OFR2 gives BaInP (P4/nmm, tetragonal) a density of states within about 0.4 eV of the Fermi energy of 0.276 states/eV per atom.
DFT-r2SCAN gives a Nb₂AlC/AlN(0001̄) stack an interfacial energy of 1.23 J/m².
r²SCAN+rVV10 with HSE06 band edges predicts that R-3m YOF(0001) on R-3m NaYS2(0001) has a valence band step from NaYS₂ to YOF of -1.92 eV and a conduction band step from NaYS₂ to YOF of 1.56 eV.
DFT-PBEsol gives the neutral point defect In_Sb (site 2 of 4) in ordered InAs₀.₂Sb₀.₈ (Cm, monoclinic) (simulation box of 30 atoms) a computed gap between the highest occupied and lowest unoccupied levels of 0.000 eV.
r²SCAN with HSE06 band edges gives the point defect Sc_Si in 3C-carborundum (F4̄3m, cubic) (remark: further charges may be stable) a luminescence band width at 300 K for capture of an electron by the defect with charge 0 of 0.42 eV.
r²SCAN+rVV10 predicts that KRaAs (Pnma, orthorhombic) has an electric field gradient (EFG) V_zz at arsenic nuclei of 3.09 ×10²¹ V/m², an As quadrupolar asymmetry parameter η_Q of 0.75, an absolute value of the nuclear quadrupole coupling constant of arsenic of 23.3 MHz and a highest ν_NQR(As) of 12.7 MHz.
DFT-r2SCAN gives Fe3Pt5 (Cmmm) a D(E_F) with spin-orbit interaction of 0.46 per eV per atom and an E_coh with spin-orbit coupling of 5.24 eV atom⁻¹.
DFT-r2SCAN gives Li₄SrBr₆ (Cmcm, orthorhombic) an E above hull of 17 meV per atom, a cohesive energy per atom of 3.37 eV atom⁻¹ and a density of 3.78 g cm⁻³.
PBEsol+DMFT predicts that manganese tetraboride (MnB₄) (Immm, orthorhombic) ((001)-plane biaxial strain: +1%) has a largest persistent d-electron local moment in the paramagnet of 0.450 μB, a maximum instantaneous local moment of a d shell of 1.804 μB and a quasi-particle mass in units of the bare band mass of 1.958.
r²SCAN+SOC predicts that Hf₄Co₂In₄Sn (P2/m, monoclinic) has a magnetic anisotropy energy density of 0.11 MJ/m³ and an anisotropy energy E_ani of 0.074 meV per magnetic atom.
DFT-r2SCAN predicts that Sm₅Ir₂(110) surface (C2/c, monoclinic) (terminated by Sm over Ir) has an isotropic part of the surface stress tensor (positive for tension) of 0.6 N/m.
DFT-r2SCAN predicts that MgTi2S4 (C2/m) has a stiffness coefficient c44 of 52.9 GPa, a stiffness coefficient c55 of 49.1 GPa, a stiffness coefficient c66 of 32.3 GPa, a stiffness coefficient c15 of -1.6 GPa, a stiffness coefficient c25 of 1.6 GPa and a stiffness coefficient c35 of -4.8 GPa.
r²SCAN0 predicts that HgSi₂O₅ (Pbcn, orthorhombic) (remark: without LO-TO splitting) has an ω_max(Γ) of 1315 1/cm.
r²SCAN+rVV10 gives Ta2PtSe4S2 (C2/m) a ratio of absorption cross-section to particle volume for a small sphere suspended in water at wavelengths of 400 to 700 nm of 7.7 μm²/μm³ and a ratio of absorption cross-section to particle volume for a small sphere suspended in water at wavelengths of 700 to 1350 nm of 5.2 μm²/μm³.
DFT-r2SCAN predicts that potassium rhodizonate (KC₃O₃) has an electron Fröhlich coupling constant of 6.45 and a mean longitudinal optical phonon energy of 35 meV.
r²SCAN+U gives schafarzikite (FeSb₂O₄) a net magnetization of 0.00 μ_B/atom.